Calculated properties

| Formula | Symmetry | Theory | Remark | Result |
|---|---|---|---|---|
| PbBiFeZrO6 | Imm2 | PBEsol | another spin order may be lower | magnetic moment 5.0 μB/formula unit |
| Sn4Se4I | I4/m | r2SCAN+rVV10 | - | net magnetic moment 0.00 μB per formula unit |
| CsRb2CrO3 | P213 | r²SCAN | another spin order may be lower | total spin moment 3.00 μB per formula unit |
| Fe2AlSe2 | I4/mmm | PBEsol | another spin order may be lower | magnetic moment per formula unit 5.60 μB |
| Li3OCl | Pm-3m | r²SCAN | - | total spin moment 0.00 μB/formula unit |
| MnFe7N2 | I4/mmm | r²SCAN | not the ground state | net moment 22.61 μB/formula unit |
| LaFeRh4 | Cmmm | PBE | - | net moment 0.00 μB/formula unit |
| Zr2SF | P63/mmc | PBE | - | total magnetic moment 0.00 μB/formula unit |
| VAsO4F | Pmmn | r2SCAN+U+rVV10 | - | M_tot 0.00 μB per formula unit |
| Ba2SrCoO4 | C2/c | r2SCAN+U | the magnetic order is undecided | magnetic moment per formula unit 3.00 μB |
| ReZn5Al | Immm | r²SCAN | - | magnetic moment per formula unit 0.00 μB |
| GdCuF6 | R-3m | MS-PBEl | another spin order may be lower | total magnetic moment 9.00 μB per formula unit |
| SrPdCuAs2 | I-4m2 | r²SCAN | - | magnetic moment per formula unit 0.00 μB |
| SrPbMo2O8 | I-4 | r2SCAN+rVV10 | - | magnetic moment 0.00 μB/formula unit |
| Ba3Fe2O6 | I4/mmm | r2SCAN+U | - | total magnetic moment 0.00 μB/formula unit |
| TlAgMnSnBr6 | R3 | HSE06 | another spin order may be lower | M_tot 5.0 μB per formula unit |